First-principles data

* Ta2Al3 (space group C2/m): r2SCAN interband ε$_{2}$ at 3 eV 16, interband ε$_{2}$ at 5 eV 13
* hexagonal Sc$_{2}$Cu$_{3}$Al (space group P6$_{3}$/mmc): r2SCAN V$_{zz}$ at the Sc nucleus 0.23 ×10²¹ V/m², EFG asymmetry parameter η at the Sc site 0.00, magnitude of the Sc quadrupole coupling constant 1.24 MHz, highest-frequency Sc NQR line 0.266 MHz, V$_{zz}$ at the Cu nucleus -1.31 ×10²¹ V/m², EFG asymmetry parameter η at the Cu site 0.87
* triclinic AgCrOF$_{4}$ (space group P$\bar{1}$): r2SCAN+U (remark: metallic, and in good metals electrons carry most of the heat) Pugh's ductility index (B/G) 2.06, longitudinal speed of sound 4.59 km s⁻¹, v$_{t}$ 2.49 km s⁻¹, average speed of sound 2.78 km s⁻¹, θ$_{D}$ 354 K, minimum phonon thermal conductivity 0.97 W/m-K
* tetragonal Ti$_{2}$FeNiPd$_{2}$Al$_{2}$ (space group P$\bar{4}$m2): r2SCAN highest spin moment in any atom-centred sphere 2.03 μB
* HfGeO4 (space group I41/a), F on O's site, in the growth that favours it most: r2SCAN with HSE06 band edges E$_{f}$(q = +1, E$_{F}$ = E$_{VBM}$) -2.60 eV, E$_{f}$(q = 0, E$_{F}$ = E$_{VBM}$) 2.18 eV, E$_{f}$(q = -1, E$_{F}$ = E$_{VBM}$) 6.65 eV
* orthorhombic CaGa$_{4}$O$_{7}$ (space group Pmn2$_{1}$): r2SCAN E above hull 109 meV atom⁻¹, energy of cohesion 4.97 eV/atom, D$_{calc}$ 4.21 g/cc
* rock-salt SrO, titanium dopant on a strontium site, site fraction 1/16: mBEEF net magnetic moment of the simulation cell (spin only) 2 μB, highest spin magnetic moment among all atomic sites 1.554 μB
* monoclinic Tl$_{2}$Se$_{3}$ (space group C2/c), electrons: HSE06 with spin–orbit coupling Seebeck coefficient α for a doping density of 1e+18/cm³ at 900 K -567 uV/K, Seebeck coefficient α for a doping density of 1e+19/cm³ at 900 K -410 uV/K, Seebeck coefficient α for a doping density of 1e+20/cm³ at 900 K -230 uV/K, Seebeck coefficient α for a doping density of 1e+21/cm³ at 900 K -93 uV/K
* (100)-oriented orthorhombic LiFeO$_{3}$ surface (space group Pnna), 7.1 Å thick: r2SCAN+rVV10 (remark: not the ground state; doubtful: it includes the strain energy of another functional's geometry) surface energy σ 1.37 J m⁻²
* beta-TaON (space group P2$_{1}$/c), tantalum self-interstitial: HSE06 (remark: further charges may be stable) (+2/+1) CTL above the VBM 2.26 eV, (+2/+1) CTL below the CBM 0.89 eV
* alpha-Bi$_{2}$Mo$_{3}$O$_{12}$, molybdenum vacancy, on the 4e position, fractional coordinates 0.26, 0.13, 0.8: r2SCAN with HSE06 band edges (-1/-2) CTL above the VBM 1.36 eV, (-1/-2) CTL below the CBM 2.32 eV, (-2/-6) CTL above the VBM 2.54 eV, (-2/-6) CTL below the CBM 1.14 eV
* rhombohedral K$_{3}$Au$_{3}$Sb$_{2}$ (space group R$\bar{3}$m), barium dopant on a potassium site, Wyckoff position 6c at (0, 0, 0.42), growth conditions giving the defect its lowest formation energy: r2SCAN+rVV10 with HSE06 band edges (remark: further charges may be stable) defect formation energy at mid-gap 0.46 eV
* rhombohedral K$_{3}$MnSc$_{3}$Te$_{8}$ (space group R$\bar{3}$m): r2SCAN+rVV10 DOS at E$_{F}$ with SOC 0.23 per eV per atom
* cubic Ru$_{2}$TiGe (space group Fm$\bar{3}$m), temperature: 300: Boltzmann equation in PET-MAD, on a structure that the potential relaxed and DFT didn't κ$_{L}$,avg (300 K, isotopically pure, BTE, MLIP) 32.79 W/m-K, κ$_{C}$/(κ$_{P}$ + κ$_{C}$) at 300 K (phonon BTE, ML potential) 0.62 %, τ$_{4ph}$⁻¹/τ$_{tot}$⁻¹ for heat-carrying phonons at T = 300 K (machine-learned potential, Boltzmann equation) 11.9 %, phonon mean-free-path at a normalised accumulated thermal conductivity of 0.5 at 300 K (Peierls–Boltzmann equation, ML interatomic potential) 31.8 nm
* otavite (CdCO$_{3}$) (space group R$\bar{3}$c), temperature: 600 K: r2SCAN κ$_{ph}$ 2.2 W/m-K, lattice thermal conductivity without isotope scattering 2.2 W/m-K, polycrystalline lattice thermal conductivity (100 nm grain size) 1.9 W/m-K, lattice thermal diffusivity 0.72 mm²/s, volumetric heat capacity at constant volume 3.00 MJ/(m³ K), specific-heat-weighted anharmonic phonon linewidth in percent of frequency 5.7
* tetragonal Fe$_{4}$Co (space group I4/mmm): r2SCAN with spin–orbit coupling spin magnetisation 2.52 T